Q: What does r²SCAN + SOC give for KBiSe2 (space group R-3m) (remark: The undoped crystal's own electrons and holes change the coefficient by 10 μV/K or more up to 10¹⁹ per cm³ at 900 K, and the second set's often at heavier doping and lower temperature too. Those values, of which some even have their sign reversed, hang on the gap, and on giving electrons and holes the same relaxation time. r2SCAN usually makes a gap too narrow. HSE06 gives these bands a gap of 1.17 eV)?
A: The intrinsic Seebeck coefficient at 600 K is -516 μV/K and the intrinsic Seebeck coefficient at 900 K is -330 μV/K.

Task: estimate the HSE06 + SOC result for Ga2Te5 (gallium telluride) (space group I4/m).
Answer: intrinsic Seebeck coefficient at 900 K -214 μV/K

Task: estimate the r²SCAN + SOC result for Cu2O (space group Pn-3m) (remark: The undoped crystal's own electrons and holes change the coefficient by 10 μV/K or more up to 10¹⁸ per cm³ at 600 K and up to 10¹⁹ at 900 K, and the second set's often at heavier doping and lower temperature too. Those values, of which some even have their sign reversed, hang on the gap, and on giving electrons and holes the same relaxation time. r2SCAN usually makes a gap too narrow. HSE06 gives these bands a gap of 1.92 eV).
Answer: intrinsic Seebeck coefficient at 600 K -224 μV/K and intrinsic Seebeck coefficient at 900 K -172 μV/K

Q: What does r²SCAN + SOC give for P2TeSe6 (space group R3) (remark: The undoped crystal's own electrons and holes change the coefficient by 10 μV/K or more up to 10¹⁸ per cm³ at 900 K, and the second set's often at heavier doping and lower temperature too. Those values hang on the gap, and on giving electrons and holes the same relaxation time. r2SCAN usually makes a gap too narrow. HSE06 gives these bands a gap of 1.58 eV)?
A: The intrinsic Seebeck coefficient at 600 K is 230 μV/K and the intrinsic Seebeck coefficient at 900 K is 252 μV/K.